Computed values

crystal & symmetry & theory & result \\
\hline
Ti$_2$CSn MAX phase & - & PET-OMat-S (machine-learned potential) & volume of the unit cell (8 atoms) 120.5 Å³; volume per atom 15.06 Å³ \\
MgBe$_6$C$_2$N$_2$ & R-3m, no. 166 & DFT (r2SCAN) & cell volume (hexagonal axes) 235.3 Å³; number of atoms in the cell 33 \\
Ru$_3$Cu & P-6m2, no. 187 & DFT (PBE) & cell volume V (4 atoms) 54.13 Å³; volume per atom 13.53 Å³ \\
V6CN & C2 & DFT (r2SCAN) & volume of the conventional unit cell 183.2 Å³; number of formula units Z 2; volume per atom 11.45 Å³ \\
Sr10Ge3Si3 & F222 & DFT (PBEsol) & unit cell volume 2008 Å³; number of formula units Z 4 \\
PtS$_2$ (platinum(IV) sulfide) & P-3m1, no. 164 & GFN1-xTB (tight binding) & volume of the unit cell (3 atoms) 48.54 Å³ \\
InSbSe4 & P2/m & optB86b-vdW & unit cell volume 149.4 Å³; number of formula units Z 1 \\
SrPd$_3$B & Imma, no. 74 & GAM & unit cell volume (20 atoms) 382.6 Å³; volume per atom 19.13 Å³ \\